DFT results

C$_{12}$H$_8$Br$_2$N$_4$Ni (space group Fdd2, no. 43) by r2SCAN+rVV10 → magnetic moment per atom 0.07 Bohr magnetons per atom
RbLiZn$_2$O$_3$ (space group P4$_2$/mnm, no. 136) by r2SCAN → magnetic moment per atom 0.00 Bohr magnetons per atom
Ba$_2$RuNbO$_6$ (space group I4/mmm, no. 139) by HSE06 → magnetic moment per atom 0.10 Bohr magnetons per atom
Cu$_3$OF$_5$ (space group Pc, no. 7) by r2SCAN → magnetic moment per atom 0.00 Bohr magnetons per atom
FePtPdNi (space group Pmm2, no. 25) by PBEsol → magnetic moment per atom 1.17 Bohr magnetons per atom
Nb3Se2S4 (space group P3m1) by r2SCAN+rVV10 → magnetic moment per atom 0.28 Bohr magnetons per atom
BiCuOTe (space group P4/nmm, no. 129) by HSE06 → magnetic moment per atom 0.00 Bohr magnetons per atom
CeCuCd (space group P-62m, no. 189) by PBEsol (remark: doubtful) → magnetic moment per atom 0.03 Bohr magnetons per atom
Mg2TeO5 (space group Cmcm) by r2SCAN → magnetic moment per atom 0.00 Bohr magnetons per atom
NaGaGeSi2As2 (space group R3m) by r2SCAN+rVV10 → magnetic moment per atom 0.00 Bohr magnetons per atom
orthorhombic GdTiO$_3$ by r2SCAN → magnetic moment per atom 1.20 Bohr magnetons per atom [measured: saturation moment per atom = 1.16 μB (at high field, magnetization)]
VSn$_2$PtS$_8$ (space group P2/m, no. 10) by HSE06 (remark: doubtful: the run may have ended in a false, metastable or unconverged electronic or spin state) → magnetic moment per atom 0.08 Bohr magnetons per atom
HgMn$_3$I$_8$ (space group R-3m, no. 166) by r2SCAN+U+rVV10 → magnetic moment per atom 0.00 Bohr magnetons per atom
Y$_6$AgIn$_2$ (space group P4$_2$/mnm, no. 136) by r2SCAN → magnetic moment per atom 0.15 Bohr magnetons per atom
HgCd$_2$Te$_2$Se (space group Cm, no. 8) by r2SCAN+rVV10 → magnetic moment per atom 0.00 Bohr magnetons per atom
CuIn$_3$Sb$_2$Te$_2$ (space group P-4m2, no. 115) by r2SCANh → magnetic moment per atom 0.00 Bohr magnetons per atom
NpSbTe$_4$ (space group C2/m, no. 12) by r2SCAN+rVV10 → magnetic moment per atom 0.00 Bohr magnetons per atom
C4H12Br4FeAs (space group F-43m), at 1 GPa by LDA → magnetic moment per atom 0.23 Bohr magnetons per atom
SbTe$_2$Se$_6$ (space group C2/m, no. 12) by vdW-DF-cx → magnetic moment per atom 0.00 Bohr magnetons per atom
Nd2Zn6Sn3 (space group P-62m) by r2SCAN (remark: 4f moments left out) → magnetic moment per atom 0.00 Bohr magnetons per atom
Sr$_7$Cu$_8$PdO$_{16}$ (space group C2/m, no. 12) by HSE06 (remark: the magnetic order is undecided) → magnetic moment per atom 0.06 Bohr magnetons per atom
Pd4Cu5 (space group I4/mmm) by r2SCAN → magnetic moment per atom 0.00 Bohr magnetons per atom
Zn2Pt2O7 (space group Fd-3m) by r2SCAN → magnetic moment per atom 0.16 Bohr magnetons per atom
Mn$_3$Fe$_4$Co$_2$Ni(110) slab (space group Pmmm, no. 47), slab thickness = 4.0 Å by PBEsol (remark: doubtful) → magnetic moment per atom 1.70 Bohr magnetons per atom
Sr$_{20}$O$_8$(AsO$_3$)$_5$(AsO$_4$)$_3$ (space group P1, no. 1) by HSEsol → magnetic moment per atom 0.00 Bohr magnetons per atom
CdMnSe2 (space group R3m) by PBEsol+U (remark: not the ground state) → magnetic moment per atom 1.25 Bohr magnetons per atom
Mn$_5$TiO$_{12}$ (space group C2/m, no. 12) by r2SCAN+U+rVV10 → magnetic moment per atom 0.83 Bohr magnetons per atom
Th$_2$Os (space group P-3m1, no. 164) by r2SCAN+rVV10 → magnetic moment per atom 0.00 Bohr magnetons per atom
ordered W$_{0.25}$Mo$_{0.75}$S$_2$ (space group R3m, no. 160) by HSE06+D3 → magnetic moment per atom 0.00 Bohr magnetons per atom
Y$_4$Co$_3$Zn (space group Pmm2, no. 25) by r2SCAN → magnetic moment per atom 0.00 Bohr magnetons per atom
Cu2HgSiTe4 (space group Pmn21) by r2SCAN → magnetic moment per atom 0.00 Bohr magnetons per atom
Pd$_{23}$CuSb$_{12}$Te$_{12}$ (space group R3, no. 146) by r2SCAN → magnetic moment per atom 0.00 Bohr magnetons per atom